monoclinic TcNiO₂ (C2/m, monoclinic) was studied in r2SCAN+U, where its conventional cell volume equals 177.6 Å³ and its number of atoms in the cell equals 16.